| Compound | Space group | Method | Field gradient Vzz (Ga) [×10²¹ V/m²] | Field gradient's asymmetry (Ga) | Quadrupole coupling size (Ga) [MHz] | Highest NQR line (Ga) [MHz] |
|---|---|---|---|---|---|---|
| ScZn$_2$Ga | No. 63 | r2SCAN | -2.83 | 0.76 | 11.7 | 6.39 |